MACE-MPA-0 (machine-learned potential) run on Cd₃SeTe₂ (I4̄m2, tetragonal) finished: cell volume V = 413.9 Å³, number of formula units Z = 2
PBE+SOC run on CaHgAsI (Pmm2, orthorhombic) finished: volume of the conventional unit cell (4 atoms) = 160.0 Å³, volume per atom = 39.99 Å³
r2SCAN+U run on VF3 (C2/c) finished: unit-cell volume = 201.1 Å³, number of formula units Z = 4, volume per atom = 12.57 Å³
rVV10 run on Nb₃RuCN₂ (I4mm, tetragonal) finished: unit cell volume = 170.0 Å³, number of atoms in the cell = 14
DFT-r2SCAN run on Ba2MgPd6 (Fm-3m) finished: cell volume = 759.2 Å³, number of formula units Z = 4
r2SCAN+rVV10 run on GaAlN₂ (Pna2₁, orthorhombic) finished: cell volume V = 173.3 Å³, number of formula units Z = 4
DFT-PBEsol run on rutile HfO₂ (P4₂/mnm, tetragonal) finished: cell volume (6 atoms) = 74.88 Å³
DFT-r2SCAN run on Cr₄Al (I4/m, tetragonal) finished: cell volume = 118.2 Å³, number of atoms in the cell = 10, volume per atom = 11.82 Å³
PET-OMAD-S (machine-learned potential) run on NaLiSrGeS4 (I-4) finished: unit-cell volume = 346.7 Å³, number of formula units Z = 2, volume per atom = 21.67 Å³
DFT-r2SCAN run on LiZr₃Ga₂N (Fd3̄m, cubic) finished: volume of the conventional unit cell (Z = 16) = 1809 Å³
DFT (LDA) run on CoPS (Pmn21) finished: unit cell volume = 77.04 Å³, number of atoms in the cell = 6
MS-PBEl run on Be₅NbO₆ (C2/m, monoclinic) finished: unit cell volume = 191.0 Å³, number of atoms in the cell = 24
DFT (LDA) run on Co3Fe (Pm-3m) (remark: not the ground state) finished: unit cell volume (Z = 1) = 38.84 Å³
r2SCAN+rVV10 run on AgF₂ (Pbcn, orthorhombic) finished: volume of the unit cell = 309.8 Å³, number of formula units Z = 8
PET-OMAD-S (machine-learned potential) run on chalcopyrite-type ZnGeP₂ finished: volume of the conventional unit cell (16 atoms) = 315.2 Å³
rev-vdW-DF2 run on InHCl2 (P21/m) finished: volume of the unit cell = 209.9 Å³, number of formula units Z = 2, volume per atom = 26.24 Å³
DFT-r2SCAN run on Ni2P (Fm-3m) finished: unit cell volume (Z = 4) = 140.8 Å³
r2SCAN+D3(BJ) run on CdI2-type HfS₂ finished: unit cell volume (3 atoms) = 67.06 Å³
DFT-r2SCAN run on Ti₃Ir₂PdGa₃ (P6̄2m, hexagonal) finished: unit-cell volume (Z = 1) = 136.0 Å³
DFT-r2SCAN run on V₆CN (P4₂nm, tetragonal) finished: unit cell volume = 185.0 Å³, number of atoms in the cell = 16
DFT-PBEsol run on Sc₂Ag₂Cu₂CdIn (P4̄m2, tetragonal) finished: conventional cell volume = 137.3 Å³, number of atoms in the cell = 8
DFT-r2SCAN run on Ti₂NbO₆ (P4₂/mnm, tetragonal) finished: cell volume = 196.6 Å³, number of atoms in the cell = 18
BEEF-vdW run on MgHgGe2As4 (I-4) finished: conventional cell volume (16 atoms) = 424.5 Å³, volume per atom = 26.53 Å³
DFT-PBEsol run on Au₃AgSn₃ (Cm, monoclinic) finished: cell volume = 302.1 Å³, number of atoms in the cell = 14, volume per atom = 21.58 Å³
MACE-MPA-0+D3(BJ) (machine-learned potential) run on CdZnPbO4 (Pmma) finished: unit cell volume = 193.2 Å³, number of atoms in the cell = 14
DFT-PBE run on BaAlSi (P2₁3, cubic) finished: unit cell volume = 338.0 Å³, number of formula units Z = 4
r2SCAN+rVV10 run on Pb₂ZnF₆ (Cmce, orthorhombic) finished: conventional cell volume = 483.1 Å³, number of formula units Z = 4
DFT-r2SCAN run on VOs (Pm-3m) finished: unit-cell volume = 27.26 Å³, number of atoms in the cell = 2
DFT-HSE06 run on MgCd₂Se₃ (P3̄m1, trigonal) finished: unit cell volume = 132.9 Å³, number of formula units Z = 1
DFT-r2SCAN run on FrCaBO₃ (P2₁3, cubic) finished: conventional cell volume = 443.8 Å³, number of formula units Z = 4, volume per atom = 18.49 Å³
PBE+U run on Ba₃Ti₄Mn₂O₁₅ (C2/m, monoclinic) finished: unit cell volume (Z = 2) = 620.6 Å³, volume per atom = 12.93 Å³
DFT (LDA) run on PdFe (Pm3̄m, cubic) (remark: not the ground state) finished: unit-cell volume = 26.05 Å³, number of formula units Z = 1